triclinic LiCa2IBr2ClF (P1, no. 1)
functional: r²SCAN+rVV10
net magnetisation: 0.00 μB per formula unit

monoclinic Cr5TeI8 (C2/m, no. 12)
functional: r²SCAN
magnetic moment: 0.00 μB per formula unit

MgAl2Se4 (I-4)
functional: r²SCAN+rVV10
net magnetic moment: 0.00 μB/formula unit

tetragonal MnNi12Ag3 (P4/mmm, no. 123)
functional: HSE12s
remark: doubtful: the cells may be in different spin or electronic states, so their differences needn't come from the stated change; another spin order may be lower
total spin moment per formula unit: 14.68 μB

tetragonal Mg4Ni2SiO8 (I4/mmm, no. 139)
functional: HSE06
total spin moment: 0.00 μB per formula unit

orthorhombic Sc2AlB6 (Pbam, no. 55)
functional: r²SCAN
magnetic moment per formula unit: 0.00 μB

monoclinic Co3Ni4 (C2/m, no. 12)
functional: PBEsol
remark: another spin order may be lower
net moment: 7.45 μB/formula unit

LaAl2Si2 (P-3m1)
functional: r²SCAN+rVV10
net magnetisation: 0.00 μB per formula unit

monoclinic KNaNpO3 (C2/m, no. 12)
functional: r²SCAN
remark: the magnetic order is undecided
magnetic moment: 3.0 μB/formula unit

Sr2CuWO6 (C2/m)
functional: mBEEF
remark: other calculations of this phase find no net moment
total spin moment: 1.0 μB/formula unit

orthorhombic cadmium hydroxide (Cmc21, no. 36)
functional: r²SCAN+D4
net moment per formula unit: 0.00 μB

tetragonal LaOs2P2 (P4/nmm, no. 129)
functional: r²SCAN
magnetic moment: 0.00 μB/formula unit

Ca2YSbO6 (R-3)
functional: HSE06
total magnetic moment per formula unit: 0.00 μB

cubic Sc2CoSb2 (Pn-3m, no. 224)
functional: r²SCAN
net magnetic moment: 0.00 μB per formula unit

tetragonal TiMnNi2Sb2 (I-42d, no. 122)
functional: PBE
magnetic moment per formula unit: 0.00 μB

hexagonal Sc7V (P-6m2, no. 187)
functional: PBEsol
remark: another spin order may be lower
net magnetisation: 1.64 μB per formula unit

rhombohedral Y4N3 (R-3m, no. 166)
functional: r²SCAN+D4
total magnetic moment per formula unit: 0.00 μB

tetragonal Ba3Ni2Ge2S3 (I4/mmm, no. 139)
functional: r²SCAN+rVV10
net magnetisation: 0.00 μB per formula unit

tetragonal LiTi4N4 (I4/m, no. 87)
functional: r²SCAN
magnetic moment: 0.00 μB per formula unit

Mn6ZnAlC2 (P4/mmm)
functional: PBE
remark: another spin order may be lower
net moment per formula unit: 9.20 μB

triclinic Cu3O2(O2) (P-1, no. 2)
functional: HSE06
magnetic moment: 0.00 μB per formula unit

cubic MnPdZnAl (F-43m, no. 216)
functional: r²SCAN
net magnetisation: 3.9 μB per formula unit

monoclinic Cs2KAlO3 (C2/m, no. 12)
functional: r²SCAN
magnetic moment per formula unit: 0.00 μB

Fe5Ir4 (I4/mmm)
functional: PBEsol
remark: not the ground state; doubtful: two programs disagree under PBEsol
magnetic moment: 7.70 μB/formula unit